First-principles data

When ZnCu3Ni6 in Cm is calculated with r2SCAN, the nearest neighbours (Cu–Cu) is 2.40 Å, the nearest neighbours (Ni–Cu) is 2.41 Å, the nearest neighbours (Ni–Ni) is 2.43 Å and the nearest neighbours (Cu–Zn) is 2.44 Å.

We ran r²SCAN+rVV10 with HSE06 band edges on a tetragonal PdHg(110) contact to orthorhombic GeS(100) (remark: this method failed a lab check: a barrier's change between two metals on one substrate) and found that its electron barrier is 0.78 eV and its hole barrier is 0.91 eV.

When Sc5GeBi4 in I4/m is calculated with r²SCAN+rVV10, the states at the Fermi level is 0.22 per eV per atom.

We ran r²SCAN+rVV10 with HSE06 band edges on the orthorhombic Sr2Si(100)/tetragonal Zr3GeO8(001) heterointerface and found that its valence offset (film less substrate) is 4.84 eV and its conduction offset (film less substrate) is -0.08 eV.

When GaLaSrO4 in I4mm is calculated with r2SCAN, the electrons per atom (filled shells, La 5d) is 1.2, the band centre from the valence band top (filled shells, La 5d) is -1.87 eV, the electrons per atom (filled shells, La 4f) is 0.2, the band centre from the valence band top (filled shells, La 4f) is -1.15 eV, the electrons per atom (filled shells, Ga 4s) is 0.5 and the band centre from the valence band top (filled shells, Ga 4s) is -5.68 eV.

When CrLiK2Se4 in Fddd is calculated with r²SCAN+rVV10, the electrons per atom (filled shells, K 3p) is 6.0, the band centre from the Fermi level (filled shells, K 3p) is -13.70 eV, the electrons per atom (filled shells, Cr 3d) is 5.0, the band centre from the Fermi level (filled shells, Cr 3d) is -2.65 eV, the electrons per atom (filled shells, Se 4p) is 4.7 and the band centre from the Fermi level (filled shells, Se 4p) is -2.23 eV.

We ran r2SCAN on RuLaCa2O6 in Pc (300 K) and found that its frequency below which heat is carried (50%) is 51 cm-1 and its frequency below which heat is carried (90%) is 196 cm-1.

When Y4N2S3 in Pnnm is calculated with r2SCAN, the electron density of states mass is 1.2 m_e, the effective density of conduction states at 300 K is 3.1e+19 per cm³, the distance to the next conduction band is 0.00 eV, the hole mass is 1.5 m_e, the hole density of states mass is 3.0 m_e and the effective density of valence states at 300 K is 1.3e+20 per cm³.

When a H self-interstitial (H_i) in rock-salt RbH (at the chemical potentials of the host's decomposition phases) is calculated with r²SCAN+rVV10 with HSE06 band edges, the formation energy with Fermi level at valence band top (charge +1) is -0.86 eV, the formation energy with Fermi level at valence band top (charge 0) is 1.89 eV and the formation energy with Fermi level at valence band top (charge -1) is 4.42 eV.

We ran PBEsol on AuZrMg in P-62m and found that its formation energy is -0.44 eV per atom.

When substitutional F on the O site (F_O) in VZnAgO4 in I-4 is calculated with HSE06, the transition level above valence band (+1/0) is 2.22 eV and the transition level below conduction band (+1/0) is 1.55 eV.

We ran r²SCAN+rVV10 on ordered CsSr0.5Ca0.5As in P-4m2 and found that its mean electron effective mass is 0.31 electron masses.